compound  theory  remark  result
film of CaTe(100) on MgO(100)  r2SCAN+rVV10  -  interfacial work of separation 0.403 J/m2; shortest interfacial contact distance 2.44 Å; dipole-induced potential shift at the interface 0.512 eV
W(110)/orthorhombic perovskite-type CaZrO3(001)  r2SCAN+rVV10  this method failed a lab check: a work of adhesion's change between two substrates  interfacial work of separation 2.17 J/m2; Wad (capped at 2γ_metal) 2.17 J/m2; Young–Dupré contact angle 116 °